ZnTaO$_3$F [No. 2] by r2SCAN meta-GGA => m$_e$* (13° from [100]) 0.94 mₑ, effective electron mass along a direction 17° from [010] 3.6 mₑ, electron m* at 8° relative to the a–b plane normal 15 mₑ
AlAsBr$_6$ [No. 12] by r2SCAN+rVV10 => effective mass m$_n$* for electrons 20° away from [101] 0.95 mₑ, m$_e$* along b 2.2 mₑ, effective mass m$_n$* for electrons 22° away from [10$\bar{1}$] 6.1 mₑ
Li$_4$Ce$_3$Se$_8$ [No. 166] by r2SCAN+rVV10 => ab-plane effective electron mass 31 mₑ
Cs$_2$ZnZrS$_4$ [No. 70] by r2SCAN+rVV10 => electron effective mass along a 0.99 mₑ, electron effective mass along the c axis 2.1 mₑ, m$_e$* along b 4.8 mₑ
La6TcBr10 [P-1] by r2SCAN+rVV10 => effective mass m$_n$* for electrons 19° away from [10$\bar{1}$] 1.9 mₑ, effective mass m$_n$* for electrons 10° away from [101] 5.2 mₑ, m$_e$* at 8° from the (010) plane normal 31 mₑ
K2AuP [Cmcm] by r2SCAN+rVV10 => electron effective mass along the c axis 0.14 mₑ, electron effective mass along a 0.65 mₑ, m$_e$* along b 0.80 mₑ
PbBiF7 [P21] by r2SCAN meta-GGA => m$_e$* at 12° from the (100) plane normal 0.76 mₑ, m$_e$* along b 0.90 mₑ, m$_e$* at 12° from c 2.0 mₑ
BaLaPuO$_6$ [No. 163] by r2SCAN meta-GGA => ab-plane effective electron mass 14 mₑ, electron effective mass along the c axis 23 mₑ
Li3PbF7 [Cm] by r2SCAN meta-GGA => electron m* at 7° relative to the a–b plane normal 0.90 mₑ, m$_e$* along b 1.1 mₑ, m$_e$* (7° from [100]) 1.2 mₑ
ZrTiSnO$_6$ [No. 102] by r2SCAN meta-GGA => ab-plane effective electron mass 2.6 mₑ, electron effective mass along the c axis 0.75 mₑ
AgLaP4O12 [P2_1/c] by r2SCAN meta-GGA => m$_e$* (2° from [100]) 0.61 mₑ, m$_e$* along b 0.67 mₑ, electron m* at 2° relative to the a–b plane normal 0.69 mₑ
ZnPtF6 [P-31c] by r2SCAN meta-GGA => ab-plane effective electron mass 2.3 mₑ, electron effective mass along the c axis 1.3 mₑ
NaScSe2O6 [Pnma] by r2SCAN meta-GGA => m$_e$* along b 3.5 mₑ, electron effective mass along the c axis 6.0 mₑ, electron effective mass along a 6.2 mₑ
Li$_2$Mn(CO$_3$)(PO$_4$) [No. 11] by r2SCAN+U => m$_e$* along b 0.51 mₑ, electron effective mass along the c axis 7.1 mₑ
C$_4$H$_8$Cl$_4$O$_2$Te [No. 63] by r2SCAN+rVV10 => electron effective mass along the c axis 0.60 mₑ, m$_e$* along b 7.7 mₑ, electron effective mass along a 15 mₑ
BaCuScS$_3$ [No. 63] by r2SCAN meta-GGA => electron effective mass along a 0.42 mₑ, m$_e$* along b 1.2 mₑ, electron effective mass along the c axis 1.2 mₑ